First-principles data

Formula & Symmetry & Method & Result \\
\hline
orthorhombic LaZrNO₂ & No. 24 & r2SCAN & conventional cell volume 283.4 Å³; number of formula units Z 4 \\
tetragonal LiIn₄P₃Te₂ & No. 119 & r2SCAN+rVV10 & conventional cell volume (Z = 2) 559.8 Å³; volume per atom 27.99 Å³ \\
rhombohedral Cs₂OsO₄F₂ & No. 146 & r2SCAN & conventional cell volume (hexagonal axes) 642.1 Å³; number of formula units Z 3 \\
tetragonal rubidium copper manganese selenide (RbCuMnSe₂) & No. 119 & r2SCAN & conventional cell volume (Z = 2) 240.3 Å³ \\